Calculated properties

According to MACE-MPA-0 (machine-learned potential), Ta2NbN3 [Pmc21] has a unit cell volume of 136.3 Å³ and a number of atoms in the cell of 12.
According to TPSS, HfRh2Cu [P4/mmm] has a unit cell volume (4 atoms) of 58.27 Å³.
At the PBE+U level, KCo4BiO7 [Cmc21] shows a unit cell volume (Z = 4) of 719.2 Å³ and a volume per atom of 13.83 Å³.
According to PET-MAD-S 1.6+D3(BJ) (machine-learned potential), InAlN2 [I-42d] has a unit cell volume of 201.8 Å³ and a number of atoms in the cell of 16.
According to r2SCAN, La2MgIr3Ge4 [P-4m2] has a unit cell volume (Z = 1) of 194.6 Å³ and a volume per atom of 19.46 Å³.
According to PBEsol, TiVO4 [P-421m] has a unit cell volume (Z = 2) of 119.8 Å³.
At the HISS level, C15 LaOs2 [Fd-3m] shows a unit cell volume of 453.1 Å³ and a number of formula units Z of 8.
According to MS2, cubic barium stannate has a unit cell volume of 70.87 Å³ and a number of atoms in the cell of 5.
According to HSE06+D3(BJ), CuOCl [Pna21] has a unit cell volume of 833.9 Å³ and a number of formula units Z of 16.
At the PET-MAD-S 1.6 (machine-learned potential) level, SnGe2Si3N8 [Pm] shows a unit cell volume of 166.4 Å³, a number of atoms in the cell of 14 and a volume per atom of 11.88 Å³.
According to PBE+U, Gd2Ir3Ga9 [Cmcm] has a unit cell volume of 960.4 Å³ and a number of atoms in the cell of 56.
At the r2SCAN level, CaPd5C3 [P21/c] shows a unit cell volume (72 atoms) of 1022 Å³.
At the r2SCAN level, NaSnP [P63mc] shows a unit cell volume of 153.8 Å³, a number of atoms in the cell of 6 and a volume per atom of 25.63 Å³.
According to r2SCAN+rVV10, Ti3Hg3O [Fd-3m] has a unit cell volume (Z = 16) of 1855 Å³.
At the HSE06 level, In4GaP2Sb3 [R3m] shows a unit cell volume (hexagonal axes, 30 atoms) of 898.4 Å³.
At the PBEsol level, NbCu2Al [P63/mmc] shows a unit cell volume (Z = 2) of 112.2 Å³ and a volume per atom of 14.02 Å³.